Calculated properties

Compound, Symmetry, Case, Method, Remark, Result
orthorhombic Ca6Pd2Ag, "Immm, no. 71", -, r2SCAN, -, calcium 3d density of states at the Fermi energy per eV per calcium atom 0.48; palladium 4d density of states at the Fermi energy per eV per palladium atom 0.097; silver 4d density of states at the Fermi energy per eV per silver atom 0.036
CaFe4Sb12 skutterudite, -, "germanium atom occupying an antimony lattice site, 1 of 24 replaced", r2SCAN, doubtful, unit cell dimension a 9.165 angstrom; average distance from the dopant site to its 2 nearest neighbors 2.483 angstrom; change in cell volume per atom 0.156 %
triclinic C32H18F4, "P-1, no. 2", -, r2SCAN+rVV10 shifted to the HSE06 gap, -, "computed E_onset − Eg 0.16 eV; direct absorption edge (α = 10 μm⁻¹) 2.82 eV; absorption coefficient at 589 nm from direct transitions 0.00 per μm; ideal solar cell efficiency η (thickness L = 0.5 μm, direct absorption) 7.5 %"
monoclinic Ca3Th2ZrN6, "C2/m, no. 12", -, r2SCAN, -, formation energy -1.64 eV/atom
rhombohedral GdZnPO, "R-3m, no. 166", 600 K, r2SCAN, -, phonon frequency at 50% of cumulative κ_lat (grain size 100 nm) 72 1/cm; phonon frequency at 90% of cumulative κ_lat (grain size 100 nm) 133 1/cm
orthorhombic CaPdP, "Pmc2_1, no. 26", -, r2SCAN, -, electron occupation of the 4d subshell per palladium atom 9.3; occupied Pd 4d band center relative to the Fermi level -3.77 eV; electron occupation of the 3p subshell per phosphorus atom 4.3; occupied P 3p band center relative to the Fermi level -3.26 eV
trigonal Sn2Ge7Si3, "P3m1, no. 156", shear strain of +3% between the [1-100] and [11-20] directions, r2SCAN, -, lowest ω_opt(Γ) (< 0 if imaginary) 38.00 1/cm
Sc2Ta2C3, C2/m, (31-1) surface, r2SCAN, -, γ_surf 1.78 J m-2
SnONH, R3m, (11-20) surface, r2SCAN+rVV10, -, surface IP 6.08 eV
tetragonal Pt2AgZn2(100) slab, "P4/mbm, no. 127", 11.0 Å thick layer, PET-OMat-S (machine-learned potential), -, γ_surf 1.37 J m-2
orthorhombic VMnB, "Cmcm, no. 63", -, r2SCAN, -, ρ 6.14 g/cm3; energy relative to competing phases 81 meV/atom; atomization energy per atom 5.23 eV/atom; electronic density of states at the Fermi level N(EF) 0.55 per eV per atom
Hg3Te2Se, Imm2, -, r2SCAN+rVV10, "metallic, and in good metals electrons carry most of the heat", B/G 3.55; longitudinal elastic wave velocity (vl) 2.83 km s⁻¹; sound velocity vT (shear mode) 1.28 km s⁻¹; vm 1.44 km s⁻¹; θ_Debye 134 K; theoretical minimum κL 0.29 W/mK
cubic Zn3BeSe4, "P-43m, no. 215", "selenium on the zinc site, in the growth environment that most promotes this defect", r2SCAN with HSE06 band edges, further charges may be stable, defect formation energy at the valence band maximum (q = +2) 0.93 eV; defect formation energy at the valence band maximum (q = +1) 1.19 eV; defect formation energy at the valence band maximum (q = 0) 1.88 eV; defect formation energy at the valence band maximum (q = -1) 3.82 eV; defect formation energy at the valence band maximum (q = -2) 5.66 eV; defect formation energy at the valence band maximum (q = -3) 9.30 eV
orthorhombic Cs4AuBr3, "Cmmm, no. 65", -, PBEsol, -, lowest ω_opt(Γ) (< 0 if imaginary) 20.41 1/cm; mean high-frequency relative permittivity 2.919; zero-frequency electronic refractive index (directional average) 1.708
orthorhombic Y3B2, "Pmmm, no. 47", -, r2SCAN, -, formation energy -0.33 eV/atom
hexagonal KMn(CO3)F, "P-6c2, no. 188", -, r2SCAN+U shifted to the HSE06 gap, -, refractive index at 589 nm (E ⊥ c) 1.62; refractive index n in the crystallographic c direction at λ = 589 nm 1.50